Calculations on ZrCuCsS3 (Cmcm, no. 63) with r²SCAN+rVV10 yield a unit cell volume (24 atoms) of 565.9 Å³ and a volume per atom of 23.58 Å³.
Calculations on ordered NbTe0.25S1.75 (P3m1, no. 156) with r²SCAN+D3(BJ) yield a unit cell volume (12 atoms) of 244.6 Å³.
Calculations on In2Pt12ZrHf (I4/mmm, no. 139) with MACE-MPA-0 (machine-learned potential) yield a unit cell volume of 530.1 Å³ and a number of formula units Z of 2.
Calculations on B2NSb (R3m) with GGA-PBEsol yield a unit cell volume (hexagonal axes) of 284.4 Å³ and a number of atoms in the cell of 24.
Calculations on CaH4O2Br2 (C2/m, no. 12) with HSE yield a unit cell volume (18 atoms) of 352.4 Å³.
Calculations on ordered Mo0.25W0.75O3 (Cm, no. 8) with r²SCAN+rVV10 yield a unit cell volume (32 atoms) of 391.8 Å³.
Calculations on CsBr (P6_3/mmc, no. 194) with r²SCAN yield a unit cell volume (4 atoms) of 195.3 Å³.
Calculations on NiSi5P3 (F222, no. 22) with r²SCAN yield a unit cell volume of 1313 Å³ and a number of formula units Z of 8.
With PET-OMAD-S (machine-learned potential), we obtain for orthorhombic TaLaO4 a unit cell volume (24 atoms) of 338.4 Å³.
Calculations on MoTiN2 (P3m1, no. 156) with GGA-PBE yield a unit cell volume (Z = 4) of 159.1 Å³ and a volume per atom of 9.947 Å³.
With Stillinger-Weber (force field), we obtain for Zn6SSe5 (Cm, no. 8) a unit cell volume (24 atoms) of 535.3 Å³.
Calculations on Pb8S2TeSe5 (I4/mmm) with HSE yield a unit cell volume (32 atoms) of 940.5 Å³.
With HSE, we obtain for Cu2RhMg3 (P4/mmm, no. 123) a unit cell volume (Z = 1) of 92.64 Å³ and a volume per atom of 15.44 Å³.
Calculations on Zn12PdEu4 (Im-3m, no. 229) with PBE+U yield a unit cell volume of 715.0 Å³ and a number of atoms in the cell of 34.
With HSE, we obtain for Pd5SiP (P4/mmm, no. 123) a unit cell volume (Z = 1) of 100.9 Å³.
With PBE+D3(BJ), we obtain for VW3S4Te4 (Pm, no. 6) a unit cell volume (12 atoms) of 253.9 Å³ and a volume per atom of 21.16 Å³.
Calculations on Sn2GaCoSb3 (P-1, no. 2) with r²SCAN+rVV10 yield a unit cell volume of 1882 Å³, a number of atoms in the cell of 70 and a volume per atom of 26.88 Å³.
With GGA-PBEsol, we obtain for MnCoPt2Pd2Ni10 (I4/mmm) a unit cell volume (32 atoms) of 375.1 Å³.
With PET-OMat-S (machine-learned potential), we obtain for MoAlB4 (P6/mmm) a unit cell volume of 51.72 Å³ and a number of atoms in the cell of 6.
With LDA, we obtain for Ti4IrZn (P4/mmm) a unit cell volume (6 atoms) of 89.13 Å³ and a volume per atom of 14.86 Å³.
With r²SCAN+rVV10, we obtain for skutterudite CoSb3 a unit cell volume (Z = 8) of 733.8 Å³.
Calculations on Ta4Li3CsS12 (Im-3, no. 204) with GGA-PBEsol yield a unit cell volume of 776.0 Å³ and a number of formula units Z of 2.
With r²SCAN, we obtain for Ti5Ru6W (Cmmm, no. 65) a unit cell volume of 347.2 Å³ and a number of formula units Z of 2.
Calculations on AcBiSe (P4/nmm) with r²SCAN+rVV10 yield a unit cell volume (Z = 2) of 190.1 Å³.